First-principles data

1. Zr2O (P-3m1): DFT (r2SCAN) cell volume V 48.27 Å³, number of atoms in the cell 3
2. monoclinic Rb$_2$BaThTe$_4$ (No. 10): DFT (r2SCAN) unit cell volume (8 atoms) 346.3 Å³, volume per atom 43.28 Å³
3. trigonal Rb$_4$PtPdC$_4$ (No. 164): DFT (PBEsol) volume of the conventional unit cell 257.6 Å³, number of formula units Z 1
4. cubic MgLiSn (No. 216): SCAN cell volume V (Z = 4) 259.7 Å³, volume per atom 21.64 Å³